According to PET-MAD-S 1.6 (machine-learned potential), Zr3C2 in P-3m1 (-0.75% biaxial strain in the (11-20) plane) has a lowest optical phonon at the zone centre (negative if imaginary) of 120.1 cm⁻¹.